amorphous Fe55P20Hf17B8; r2SCAN (remark: a learned potential made the glass); vibrational entropy S_vib at 300 K: 3.45 k_B per atom; vibrational zero-point energy: 42.3 meV/atom
melt-quenched amorphous Al₀.₅₃Mg₀.₄₇O₁.₁₀₂N₀.₁₀₉; r2SCAN+rVV10 (remark: a learned potential made the glass); vibrational entropy S_vib at 300 K: 1.76 k_B per atom; vibrational zero-point energy: 83.8 meV/atom